First-principles data

* Al<sub>4</sub>P<sub>2</sub>AsSb (Cm): GFN1-xTB (tight binding) volume of the unit cell (16 atoms) 354.3 Å³